Q: What does r²SCAN give for Mg4ZnSe5 (magnesium zinc selenide) in R3m?
A: The conventional cell volume (hexagonal axes, 30 atoms) is 766.5 Å³.

Q: What does r2SCAN+rVV10 give for GaMgBaLiSiN4 in I-4?
A: The unit cell volume (72 atoms) is 878.4 Å³.

Task: estimate the PET-OMAD-S (machine-learned potential) result for Zr3TiN4 in Imma.
Answer: unit cell volume 359.7 Å³ and number of formula units Z 4

Task: estimate the revPBE+D3 result for vysotskite (PdS) in P42/m.
Answer: cell volume V (Z = 8) 268.6 Å³

Task: estimate the r2SCAN+D3(BJ) result for InB3N3P in Amm2.
Answer: cell volume V (16 atoms) 306.5 Å³ and volume per atom 19.16 Å³

Q: What does r²SCAN give for the W-Ta-Mo compound W4Ta3Mo9 in Pm-3m?
A: The cell volume V is 257.7 Å³ and the number of atoms in the cell is 16.

Q: What does SevenNet-0 (machine-learned potential) give for Zr4H3F in I-42m?
A: The volume of the conventional unit cell (Z = 2) is 219.5 Å³ and the volume per atom is 13.72 Å³.

Q: What does PBE give for LiPt3O4 (lithium platinum oxide) in Pm-3n?
A: The unit cell volume (16 atoms) is 186.9 Å³ and the volume per atom is 11.68 Å³.

Q: What does r2SCANh give for PdCd7Ag16Ge8S32 in P1?
A: The cell volume (64 atoms) is 1460 Å³.

Task: estimate the PET-OMat-S (machine-learned potential) result for the Rh-Pd-Zn compound RhPd3Zn4 in P4/mmm.
Answer: unit-cell volume (8 atoms) 113.8 Å³

Task: estimate the r²SCAN result for the Pt-Hg compound Pt3Hg in Pm-3m.
Answer: cell volume 65.92 Å³ and number of atoms in the cell 4

Task: estimate the r²SCAN result for the Pt-Cd-In compound Pt3CdIn2 in P6/mmm.
Answer: volume of the unit cell (Z = 1) 122.6 Å³